* hexagonal MoWS4 (P-6m2, hexagonal): LDA volume of the conventional unit cell 102.0 Å³, number of formula units Z 1
* monoclinic TiPt2S2Se4 (Cm, monoclinic): r2SCAN+D3(BJ) unit cell volume 374.4 Å³, number of formula units Z 2